## half-Heusler ScPdSb
DFT-HSE06 results
calculated direct band gap: 1.44 eV

## KCaBi in Pnma
DFT-r2SCAN results
volume: 37.9 Å³/atom

## Sc2Bi in P4/nmm
DFT-r2SCAN results
B_0: 68 GPa

## K2Sn(OH)6 in R-3
DFT-PBE results
ΔH_f: -1.34 eV/atom